Simulation summary

YO2 (yttrium oxide) in C2/m by DFT-r2SCAN → static dielectric constant ε0 11.6
Ga on an AlGaSb2(001) substrate by r2SCAN with HSE06 band edges (remark: this method failed a lab check: a barrier's change between two contacts on one III–V crystal; this method failed a lab check: a barrier's change between two nitrides or other such compounds on Si or Ge) → Schottky barrier Φn 0.62 eV, Schottky barrier Φp 0.23 eV
Sc-Ta-Fe compound Sc2TaFe in P4mm by DFT-r2SCAN → saturation magnetization 0.22 T, spin polarization at the Fermi level -12 %
K4CePu3S8 (potassium cerium plutonium sulfide) in R-3m by r2SCAN+rVV10 → energy above hull (E_hull) 0.0 meV per atom, cohesion energy 4.75 eV atom⁻¹, D_calc 4.93 g/cm³
Ag5NpO5 in C2/m by DFT-r2SCAN → first-neighbor distance r(Np–O) 1.94 Å, first-neighbor distance r(Ag–O) 2.33 Å
Pt-Zn-Ga compound Pt3Zn2Ga in P-3m1 by DFT-r2SCAN → total DOS at the Fermi energy calculated with SOC 0.43 per eV per atom
InW2N5 (indium tungsten nitride) in Cccm by DFT-r2SCAN → D_calc 5.52 g/cm³, energy relative to competing phases 145 meV per atom, cohesion energy 5.52 eV atom⁻¹
ZnInGeAs3 in Cm, Ga on Zn's site by a hydrogen-like model (on r2SCAN+rVV10's band mass) (remark: a hydrogen-like estimate) → donor level below the CBM (HSE06) 0.00 eV, HSE06 depth of the defect's deepest level from the nearer band edge 0.00 eV
YAlO3 (yttrium aluminum oxide) in Pmc2_1 by DFT-r2SCAN → longitudinal piezoelectric e constant maximised over direction 2.64 C m⁻², maximum longitudinal piezoelectric strain coefficient 21.7 pC/N, maximum shear piezoelectric charge constant 31.5 pC/N, hydrostatic piezoelectric strain coefficient (magnitude) 19.5 pC/N, largest longitudinal piezoelectric voltage constant 104 mV m/N, largest electromechanical coupling k_t² 18.4 %
NaHf2(AsO4)3 in R-3c, interstitial H by r2SCAN with HSE06 band edges → charge-state transition level (-/+) referenced to the VBM 3.60 eV, charge-state transition level (-/+) under the CBM 2.60 eV
SrPdIO6 in C2 by DFT-r2SCAN → enthalpy of formation -1.11 eV atom⁻¹
Zr-Zn compound Zr2Zn in I4/mmm by DFT-r2SCAN (remark: without LO-TO splitting) → maximum zone-center phonon frequency (no LO-TO splitting) 202 cm^-1
C6H14O9 in C2/c by r2SCAN+rVV10 shifted to the HSE06 gap → n(0) 1.58, ε∞ 2.51, RI at 589 nm 1.59, birefringence in the long-wavelength limit 0.050, optical anisotropy Δn (589 nm) 0.053, Vd 76
Fe-Co compound Fe3Co5 in Cmmm by r2SCAN + spin-orbit coupling → magneto-crystalline anisotropy energy density K_MCA 0.093 MJ/m³, magnetocrystalline anisotropy (MCA) 0.0066 meV per magnetic atom, magnetocrystalline anisotropy field μ₀H_A 0.10 T, κ (magnetic hardness) 0.15, theoretical maximum energy product 178 kJ/m³, spin magnetization 2.34 T
Ta-V compound Ta5V in P4/mmm by PET-OMat-S (machine-learned potential) → lowest zone-centre optic mode frequency (negative when imaginary) 46.68 cm^-1
Te2SO7 in Pmn2_1 by DFT-HSE06 → theoretical band gap 4.96 eV